Compound & Symmetry & Functional & Remark & Heat of formation [eV per atom] \\
\hline
HfMoO4 & I41/amd & N12 & doubtful: it includes the strain energy of another functional's geometry & -2.50 \\
ordered K2Se0.8S0.2 & I4/m, no. 87 & r2SCAN+rVV10 & - & -1.29 \\
Th2FeB10 & Pbam & r2SCAN & - & -0.61 \\
ordered NaSn0.5Si0.5S2 & Pmn21, no. 31 & r2SCAN+rVV10 & - & -0.98 \\
LiYMo2O8 & I-4 & r2SCAN & - & -2.61 \\
FrTlAs & P-1 & r2SCAN+rVV10 & - & -0.37 \\
CaSn2Te3 & Immm, no. 71 & r2SCAN+rVV10 & - & -0.80 \\
HfVPd14 & P4/mmm, no. 123 & r2SCAN & - & -0.31 \\
TaRh2 & I41/amd, no. 141 & PET-OMat-S (machine-learned potential) & - & -0.59 \\
ordered BaSi0.25Ge0.75 & Cm, no. 8 & SevenNet-l3i5 (machine-learned potential) & - & -0.58 \\
ordered Hf0.5Ti0.5Te2 & P-1, no. 2 & OFR2 & doubtful: it includes the strain energy of another functional's geometry & -0.84 \\
MgCd2SSe2 & Cmc21, no. 36 & HSE06 & - & -1.01 \\
AgPbSeF & P4/nmm, no. 129 & MS2 & doubtful: it includes the strain energy of another functional's geometry & -0.95 \\
Ru2RhNi2Ga5 & R-3m, no. 166 & PBEsol & - & -0.44 \\
ordered Hf0.25Zr0.5Ti0.25Pt & Pm, no. 6 & r2SCAN & - & -1.13 \\
Nb4AuAlC2 & P-6m2 & LDA & doubtful: it includes the strain energy of another functional's geometry & -0.52 \\
Ba2PtAg & P21/m, no. 11 & r2SCAN & - & -0.58 \\
HfMn2Al10 & Cmcm, no. 63 & r2SCAN & - & -0.22 \\
Ni5Ga3 & Cmmm, no. 65 & PBEsol & - & -0.42 \\
CaPdP2O7 & Imma & r2SCAN & - & -2.35 \\
Rh5Fe & P4/mmm, no. 123 & LDA & not the ground state; doubtful: it includes the strain energy of another functional's geometry & 0.01 \\
Sc2MoO6 & Pc, no. 7 & r2SCAN & - & -3.08 \\
BaIn2Ge2 & P-3m1, no. 164 & r2SCAN & - & -0.45 \\
RhPd2AuIn4 & R-3m, no. 166 & r2SCAN & - & -0.43 \\